SevenNet-0 (machine-learned potential) gives orthorhombic LiHS [Pmc2$_{1}$] a volume of the unit cell of 193.8 Å³ and a number of atoms in the cell of 12.
r2SCAN predicts that cubic CaTi$_{6}$VN$_{8}$ [Fm$\bar{3}$m] has a volume of the unit cell (64 atoms) of 627.8 Å³ and a volume per atom of 9.810 Å³.
WC gives cubic ordered Cd$_{0.25}$Zn$_{0.75}$Se [P$\bar{4}$3m] a volume of the unit cell (8 atoms) of 195.3 Å³ and a volume per atom of 24.41 Å³.
PBEsol predicts that orthorhombic Bi$_{2}$O$_{2}$S [Pnnm] has a volume of the unit cell of 173.9 Å³, a number of atoms in the cell of 10 and a volume per atom of 17.39 Å³.
PBEsol predicts that monoclinic ordered Ba$_{1.5}$Sr$_{0.5}$SnO$_{4}$ [Cm] has a volume of the unit cell of 444.8 Å³ and a number of atoms in the cell of 28.
r²SCAN+rVV10 gives green phase BaDy$_{2}$CuO$_{5}$ a volume of the unit cell (Z = 4) of 484.2 Å³ and a volume per atom of 13.45 Å³.
BEEF-vdW gives Zr4CuPdAs6 [I-42m] a volume of the unit cell (24 atoms) of 457.8 Å³.
r²SCAN+U predicts that MgVO3 [Cmcm] has a volume of the unit cell (20 atoms) of 277.8 Å³ and a volume per atom of 13.89 Å³.
SevenNet-l3i5 (machine-learned potential) gives tetragonal Pb$_{2}$HgSeTe$_{2}$ [I4/mmm] a volume of the unit cell of 395.5 Å³ and a number of atoms in the cell of 12.
PBEsol gives rhombohedral KScSe$_{2}$ [R$\bar{3}$m] a volume of the unit cell (hexagonal axes, Z = 3) of 303.2 Å³.
r²SCAN+SOC predicts that tetragonal HfNbRuZn [I4/mmm] has a volume of the unit cell of 265.5 Å³, a number of atoms in the cell of 16 and a volume per atom of 16.59 Å³.
rVV10 predicts that rhombohedral Na$_{2}$TeI$_{6}$ [R$\bar{3}$] has a volume of the unit cell (hexagonal axes, Z = 3) of 1034 Å³ and a volume per atom of 38.31 Å³.
r²SCAN+U predicts that triclinic CuHgMn$_{2}$O$_{6}$ [P1] has a volume of the unit cell of 107.2 Å³, a number of atoms in the cell of 10 and a volume per atom of 10.72 Å³.
MACE-MPA-0 (machine-learned potential) gives MgNbZn2 [Fm-3m] a volume of the unit cell (Z = 4) of 258.5 Å³ and a volume per atom of 16.16 Å³.
r²SCAN+rVV10 gives trigonal RbAgSnBi$_{2}$ [P$\bar{3}$m1] a volume of the unit cell (Z = 16) of 2768 Å³.
r²SCAN+rVV10 predicts that triclinic C$_{16}$H$_{11}$Cl$_{2}$CuN$_{3}$O$_{2}$ [P$\bar{1}$] has a volume of the unit cell of 739.9 Å³ and a number of atoms in the cell of 70.